* MgPd6Au2 (P42/mnm, no. 136): DFT-r2SCAN partial DOS of Pd 4d states at E_F per eV and Pd atom 0.90, partial DOS of Au 5d states at E_F per eV and Au atom 0.21
* Eu3GaP3 (Cmce, no. 64): r2SCAN+rVV10 partial DOS of Eu 5d states at E_F per eV and Eu atom 0.14, partial DOS of Eu 4f states at E_F per eV and Eu atom 0.67, partial DOS of Ga 4s states at E_F per eV and Ga atom 0.020, partial DOS of Ga 4p states at E_F per eV and Ga atom 0.023, partial DOS of P 3p states at E_F per eV and P atom 0.094
* CmTiO4 (P2/c, no. 13): DFT-r2SCAN Cm-6d N(E_F) in states per eV per Cm atom 0.031, Cm-5f N(E_F) in states per eV per Cm atom 0.72, partial DOS of Ti 3d states at E_F per eV and Ti atom 0.068, partial DOS of O 2p states at E_F per eV and O atom 0.29
* Y5Sc4Pt4 (I4/m, no. 87): DFT-r2SCAN partial DOS of Y 4d states at E_F per eV and Y atom 1.12, partial DOS of Sc 3d states at E_F per eV and Sc atom 0.98, partial DOS of Pt 5d states at E_F per eV and Pt atom 0.11
* La8Cu2Au (C2/m, no. 12): DFT-r2SCAN partial DOS of La 5d states at E_F per eV and La atom 0.78, partial DOS of La 4f states at E_F per eV and La atom 0.097, partial DOS of Cu 3d states at E_F per eV and Cu atom 0.076, partial DOS of Au 5d states at E_F per eV and Au atom 0.088
* CeAuGe (P63mc, no. 186): DFT-r2SCAN partial DOS of Ce 5d states at E_F per eV and Ce atom 0.14, partial DOS of Ce 4f states at E_F per eV and Ce atom 0.043, partial DOS of Au 5d states at E_F per eV and Au atom 0.007, partial DOS of Ge 4s states at E_F per eV and Ge atom 0.002, partial DOS of Ge 4p states at E_F per eV and Ge atom 0.028
* Sc2MgPt4Ga (R-3m, no. 166): DFT-r2SCAN partial DOS of Sc 3d states at E_F per eV and Sc atom 0.47, partial DOS of Pt 5d states at E_F per eV and Pt atom 0.28, partial DOS of Ga 4s states at E_F per eV and Ga atom 0.099, partial DOS of Ga 4p states at E_F per eV and Ga atom 0.37
* HfZr2Pt2 (P4/mbm, no. 127): DFT-r2SCAN partial DOS of Hf 5d states at E_F per eV and Hf atom 1.53, partial DOS of Zr 4d states at E_F per eV and Zr atom 1.11, partial DOS of Pt 5d states at E_F per eV and Pt atom 0.27
* NiPt (I41/amd): DFT-r2SCAN partial DOS of Ni 3d states at E_F per eV and Ni atom 1.28, partial DOS of Pt 5d states at E_F per eV and Pt atom 0.67
* MnRu3 (P63/mmc, no. 194): DFT-r2SCAN partial DOS of Mn 3d states at E_F per eV and Mn atom 0.46, partial DOS of Ru 4d states at E_F per eV and Ru atom 0.68
* NbFeAl2 (P4/mmm): DFT-r2SCAN partial DOS of Nb 4d states at E_F per eV and Nb atom 0.62, partial DOS of Fe 3d states at E_F per eV and Fe atom 0.98, partial DOS of Al 3p states at E_F per eV and Al atom 0.10
* HfTiPd4Al2 (P-6m2): DFT-r2SCAN partial DOS of Hf 5d states at E_F per eV and Hf atom 0.86, partial DOS of Ti 3d states at E_F per eV and Ti atom 1.67, partial DOS of Pd 4d states at E_F per eV and Pd atom 0.16, partial DOS of Al 3p states at E_F per eV and Al atom 0.72
* Ag2MnInS4 (I-4, no. 82): DFT-r2SCAN partial DOS of Ag 4d states at E_F per eV and Ag atom 0.30, partial DOS of Mn 3d states at E_F per eV and Mn atom 0.57, partial DOS of In 5s states at E_F per eV and In atom 0.008, partial DOS of In 5p states at E_F per eV and In atom 0.032, partial DOS of S 3p states at E_F per eV and S atom 0.55
* La5Cu2Sb (I4/mcm): DFT-r2SCAN partial DOS of La 5d states at E_F per eV and La atom 1.12, partial DOS of La 4f states at E_F per eV and La atom 0.11, partial DOS of Cu 3d states at E_F per eV and Cu atom 0.13, partial DOS of Sb 5s states at E_F per eV and Sb atom 0.029, partial DOS of Sb 5p states at E_F per eV and Sb atom 0.16
* MnFe (Pmmn, no. 59): DFT-r2SCAN partial DOS of Mn 3d states at E_F per eV and Mn atom 0.28, partial DOS of Fe 3d states at E_F per eV and Fe atom 0.35
* CaPd6Zn5 (Cmmm): DFT-r2SCAN partial DOS of Ca 3d states at E_F per eV and Ca atom 0.22, partial DOS of Pd 4d states at E_F per eV and Pd atom 0.10, partial DOS of Zn 3d states at E_F per eV and Zn atom 0.006
* ZrPt2Cu (P4/mmm, no. 123): DFT-r2SCAN partial DOS of Zr 4d states at E_F per eV and Zr atom 0.35, partial DOS of Pt 5d states at E_F per eV and Pt atom 0.11, partial DOS of Cu 3d states at E_F per eV and Cu atom 0.031
* Pd3PtAl3Ge (R3): DFT-r2SCAN partial DOS of Pd 4d states at E_F per eV and Pd atom 0.14, partial DOS of Pt 5d states at E_F per eV and Pt atom 0.18, partial DOS of Al 3p states at E_F per eV and Al atom 0.19, partial DOS of Ge 4s states at E_F per eV and Ge atom 0.063, partial DOS of Ge 4p states at E_F per eV and Ge atom 0.21
* LaCu2As2 (P4/nmm): DFT-r2SCAN partial DOS of La 5d states at E_F per eV and La atom 0.18, partial DOS of La 4f states at E_F per eV and La atom 0.10, partial DOS of Cu 3d states at E_F per eV and Cu atom 0.048, partial DOS of As 4s states at E_F per eV and As atom 0.016, partial DOS of As 4p states at E_F per eV and As atom 0.18
* LaCu2AlGe (P4/nmm): DFT-r2SCAN partial DOS of La 5d states at E_F per eV and La atom 0.68, partial DOS of La 4f states at E_F per eV and La atom 0.076, partial DOS of Cu 3d states at E_F per eV and Cu atom 0.12, partial DOS of Al 3p states at E_F per eV and Al atom 0.37, partial DOS of Ge 4s states at E_F per eV and Ge atom 0.021, partial DOS of Ge 4p states at E_F per eV and Ge atom 0.38
* La4SbP2Se (P2/m): r2SCAN+rVV10 partial DOS of La 5d states at E_F per eV and La atom 0.42, partial DOS of La 4f states at E_F per eV and La atom 0.058, partial DOS of Sb 5s states at E_F per eV and Sb atom 0.001, partial DOS of Sb 5p states at E_F per eV and Sb atom 0.10, partial DOS of P 3p states at E_F per eV and P atom 0.056, partial DOS of Se 4p states at E_F per eV and Se atom 0.044
* MnPt9Sn2 (P4/mmm): DFT-r2SCAN partial DOS of Mn 3d states at E_F per eV and Mn atom 0.21, partial DOS of Pt 5d states at E_F per eV and Pt atom 0.68, partial DOS of Sn 5s states at E_F per eV and Sn atom 0.081, partial DOS of Sn 5p states at E_F per eV and Sn atom 0.11
* ScZr2FeCu2Al3 (Amm2, no. 38): DFT-r2SCAN partial DOS of Sc 3d states at E_F per eV and Sc atom 0.66, partial DOS of Zr 4d states at E_F per eV and Zr atom 0.82, partial DOS of Fe 3d states at E_F per eV and Fe atom 1.00, partial DOS of Cu 3d states at E_F per eV and Cu atom 0.11, partial DOS of Al 3p states at E_F per eV and Al atom 0.29
* WIr (P4/mmm): DFT-r2SCAN partial DOS of W 5d states at E_F per eV and W atom 0.46, partial DOS of Ir 5d states at E_F per eV and Ir atom 0.26